At the HSE level, orthorhombic CrIrTe in Amm2 shows a computed bandgap of 0.0 eV.
According to r²SCAN, monoclinic Zr3Zn4Al2 in C2/m has a CIE 1976 lightness of 74, a CIELAB a* of 1, a b* of 6 and a CIELAB chroma of 6.
According to r²SCAN + SOC, electrons in the conduction band of monoclinic Cu2HgGeTe3S in Cm (remark: The undoped crystal's own electrons and holes change the coefficient by 10 μV/K or more up to 10¹⁹ per cm³ at 300 K, up to 10¹⁹ at 600 K and up to 10²⁰ at 900 K, and the second set's often at heavier doping and lower temperature too. Those values, of which some even have their sign reversed, hang on the overlap, and on giving electrons and holes the same relaxation time. r2SCAN can close a real gap. HSE06 gives these bands a gap of 0.27 eV) has a thermopower at 600 K for a doping level of 1e+18 cm⁻³ of -9 μV K⁻¹, a thermopower at 600 K for a doping level of 1e+19 cm⁻³ of -22 μV K⁻¹ and a thermopower at 600 K for a doping level of 1e+20 cm⁻³ of -80 μV K⁻¹.
According to r²SCAN, tetragonal Sr2PdZn4Si3 in P-4m2 has an abs(CQ) for Pd of 133 MHz and a frequency of the uppermost Pd NQR line of 39.9 MHz.
At the r²SCAN+rVV10 level, monoclinic C10H8O4 in C2/c shows a per-atom electron population of the occupied C(2p) states of 2.6, a barycentre of the filled part of the C 2p band referenced to the valence band edge Ev of -4.14 eV, a per-atom electron population of the occupied H(1s) states of 0.6, a barycentre of the filled part of the H 1s band referenced to the valence band edge Ev of -5.99 eV, a per-atom electron population of the occupied O(2p) states of 4.6 and a barycentre of the filled part of the O 2p band referenced to the valence band edge Ev of -3.67 eV.
At the r²SCAN with HSE06 band edges level, Li on Ca's site in CaH2P2O7 in C2/c (remark: further charges may be stable) shows a ZPL of the conduction-band-to-defect transition (initial charge state 0) of 5.16 eV, a reorganisation energy λ for electron capture by a centre of charge 0 of 1.84 eV, an average phonon energy for electron capture in charge state 0 of 100 meV, a Huang–Rhys factor (lower bound) for electron capture in the 0 charge state of 18.5, a classical ΔEb for nonradiative electron capture at charge 0 of 1.50 eV and a peak photon energy emitted if electron capture by the 0 charge state is radiative of 3.32 eV.
At the r²SCAN level, rhombohedral Mg4Au2Zn in R-3m shows a real part of the dielectric function at 633 nm of -15 and an imaginary permittivity ε″ at 633 nm of 21.
According to r²SCAN, hexagonal HfBe2 in P6/mmm has a per-atom electron population of the occupied Hf(5d) states of 2.8 and a Hf 5d-band center vs. EF (occupied states) of -1.77 eV.
According to r²SCAN+U, trigonal CePu2O6 in P-3m1 has a minimum Pu–O interatomic distance of 2.33 Å and a minimum Ce–O interatomic distance of 2.34 Å.
According to HSE, the (10-10) surface of Ca9Sn3O2 in P-3m1 (ending in half a plane of Ca over CaSnO, 2 Ca and CaSn, from the bulk band edges) has an E_vac − E_CBM of 1.9 eV.
At the r²SCAN level, LaPt3AuB in P6/mmm shows a per-atom electron population of the occupied La(5d) states of 2.0, a La 5d-band center vs. EF (occupied states) of -3.61 eV, a per-atom electron population of the occupied La(4f) states of 0.2, a La 4f-band center vs. EF (occupied states) of -2.87 eV, a per-atom electron population of the occupied Pt(5d) states of 8.9 and a Pt 5d-band center vs. EF (occupied states) of -4.01 eV.
According to r²SCAN+rVV10, C12H8Br2N4Ni in Pnnm has a band gap pressure coefficient of -214 meV/GPa, a computed V(dE_g/dV) of 2.52 eV, a computed direct band gap deformation potential ∂Eg,dir/∂ln V of 1.80 eV, a d(log moment)/d(log volume) of 0.01 and an inverse volume compressibility of 11.8 GPa.
According to r²SCAN, rhombohedral BaPt3 in R-3m (remark: metallic, and in good metals electrons carry most of the heat) has an electronic contribution to the thermal conductivity at 300 K (Wiedemann–Franz law) of 57 W/mK, a Pugh ratio (K/G) of 2.58, a compressional wave velocity of 3.31 km s⁻¹, a vt of 1.67 km s⁻¹, a Debye sound velocity vD of 1.88 km s⁻¹, a θ_Debye of 192 K and a minimum lattice thermal conductivity of 0.44 W/mK.
According to GGA-PBEsol, rhombohedral CoWF6 in R-3 has a density of states within about 0.2 eV of the Fermi energy of 0.734 states/eV per atom, a spin polarization ratio near the Fermi energy of -100 % and a maximum spin magnetic moment on a single atom of 2.361 μB.
According to r²SCAN, hexagonal Sc3O5 in P-6m2 has a volume of 12 A^3/atom.
According to GGA-PBEsol, tetragonal MnZn2CoSe4 in P-42m (ε_[001] = +1.5%, uniaxial) (remark: doubtful; without LO-TO splitting) has a maximum zone-center phonon frequency (no LO-TO splitting) of 270 cm-1.
At the r²SCAN level, the (011) surface of Gd5Y3O12 in I212121 (ending in GdO3 over GdY, GdO3 and O, from the bulk band edges) shows an E_vac − E_VBM of 4.8 eV.
At the HSE06 + SOC level, electrons in SnWO4 in P21/c shows a max. power factor/τ (T = 300 K) of 8.2 ×10¹⁰ W/(m K² s), a max. power factor/τ (T = 600 K) of 12 ×10¹⁰ W/(m K² s) and a max. power factor/τ (T = 900 K) of 15 ×10¹⁰ W/(m K² s).
According to PBEsol + SOC, rhombohedral Sc4HfN4 in R-3m has a superconducting gap Δ of 0.024 meV, a λL of 61 nm, a coherence length of 2900 nm, an electronic heat capacity coefficient renormalised by electron-phonon coupling of 9.9 mJ/(K² mol of formula units), a total density of states at EF (spin up + spin down) of 0.35 per eV per atom and an unscreened plasma energy ħω_pl of 3.8 eV.
According to r²SCAN+U, with HSE06's ε∞, LiCoPO4 in Cc has a highest Γ-point phonon frequency including LO–TO splitting of 1129 cm-1.
At the GGA-PBEsol level, cubic La3Li3Bi4 in I-43d shows a formation energy per atom of -0.8 eV atom⁻¹.
At the r²SCAN+U level, monoclinic Co3Mn3Ti2O16 in Cm shows an electron DOS effective mass of 15 mₑ, an effective conduction band density of states (300 K) of 1.5e+21 cm⁻³, an energy of the next same-spin conduction band above the lowest conduction band of 0.01 eV, an effective mass (holes) of 18 mₑ, a density-of-states mass md* for holes of 14 mₑ and a Nv at 300 K of 1.3e+21 cm⁻³.
According to rev-vdW-DF2, a sheet of 1T-TiS2 in P-3m1 (2 layers) has a cleavage energy Ecl of 0.4 J m⁻².
According to r²SCAN, rhombohedral scandium monochloride in R-3m has a square root of the Fermi-surface average of v_F² of 1.40 10⁵ m/s, a plasma frequency for light polarized along a of 1.47 eV, a plasma frequency along the b axis of 1.47 eV and a plasma energy along the c direction of 0.44 eV.
At the DFT-LDA level, cubic ZrRhAs in F-43m shows an electron effective mass of 0.93 mₑ.
At the diffusion Monte Carlo on cohesion (with LDA's fixed nodes) level, trigonal cesium antimony bromide in P-3m1 shows a DMC atomization energy per atom of 2.80 eV atom⁻¹.
At the MN15 level, monoclinic PbSnTeSe in Pm ((1+1) SL) shows a computed bandgap of 1.8 eV.
According to GGA-PBEsol, tetragonal ordered Mg0.8Zn0.2S in I-4m2 has a volume of 22 A^3/atom.
At the r²SCAN+rVV10 level, Fm-3m SrSe(100) on P-4m2 InGaSb2(001) [zincblende (100)] shows a work of interfacial separation of 0.646 J m⁻², a d_min (film–substrate) of 2.87 Å and an interfacial dipole energy of -1.21 eV.
According to r²SCAN, orthorhombic LaYIr2Ga4 in Amm2 has a Vzz(La) of 7.14 ×10²¹ V/m², an abs(CQ) for La of 35.5 MHz, a frequency of the uppermost La NQR line of 7.46 MHz, a Vzz(Y) of -10.1 ×10²¹ V/m² and a quadrupole asymmetry parameter for yttrium of 0.97.
According to HSE, interstitial silver in a-SiNO (atomic ratio Si:N:O = 40:40:20) (mean value for the sites sampled) (remark: this method failed its lab check in oxides; a learned potential made the glass) has a charge-state transition level (0/1+) referenced to the VBM of 3.04 eV, a charge-state transition level (0/1+) under the CBM of 1.64 eV, a charge-state transition level (1-/0) referenced to the VBM of 3.03 eV, a charge-state transition level (1-/0) under the CBM of 1.65 eV, a charge-state transition level (1-/1+) referenced to the VBM of 3.04 eV and a charge-state transition level (1-/1+) under the CBM of 1.65 eV.
At the r²SCAN+rVV10 with HSE06 band edges level, InSe(0001) [P63/mmc] covered by tetragonal MoO2(001) (remark: this method failed a lab check: a barrier's change between two metals on one substrate) shows a Schottky barrier to the conduction band of -0.264 eV and a Schottky barrier to the valence band of 1.39 eV.